PBEsol gives ordered HfTe₀.₇₅Se₁.₂₅ (Pm, monoclinic) a unit cell volume of 314.0 Å³, a number of atoms in the cell of 12 and a volume per atom of 26.17 Å³. PBE predicts that Pd₃TlInSe₂ (R-3m, rhombohedral) has a unit cell volume (hexagonal axes) of 449.4 Å³ and a number of formula units Z of 3. r²SCAN gives Na₃TeF (Pm-3m, cubic) a cell volume of 101.1 Å³ and a number of atoms in the cell of 5. PBEsol gives Y₂AuCuGe₂ (P3m1, trigonal) a cell volume (Z = 1) of 115.9 Å³. MACE-MPA-0 (machine-learned potential) predicts that HfWCAl (R3m, rhombohedral) has a unit cell volume (hexagonal axes, 12 atoms) of 180.2 Å³. r²SCAN predicts that Li7SbAs4 (C2/c) has a unit cell volume (48 atoms) of 928.8 Å³ and a volume per atom of 19.35 Å³. HSE06 predicts that Ta6Nb (R-3) has a unit-cell volume (hexagonal axes, 21 atoms) of 380.1 Å³ and a volume per atom of 18.10 Å³. PBEsol predicts that SrLa₂B₁₅H₂ (I4/mmm, tetragonal) has a cell volume (Z = 4) of 816.0 Å³ and a volume per atom of 10.20 Å³. optB88-vdW predicts that Co₃Pb₂S₂ (R-3m, rhombohedral) has a unit-cell volume (hexagonal axes, 21 atoms) of 355.7 Å³. PBEsol gives NbAu₄ (I4/m, tetragonal) a conventional cell volume of 169.5 Å³ and a number of atoms in the cell of 10. PET-MAD-S 1.6 (machine-learned potential) predicts that Sn3Sb4 (P63/m) has a conventional cell volume of 551.3 Å³ and a number of formula units Z of 2. PET-OMAD-S (machine-learned potential) gives PbBi (Pm-3m, cubic) a volume of the unit cell (Z = 1) of 60.17 Å³ and a volume per atom of 30.09 Å³.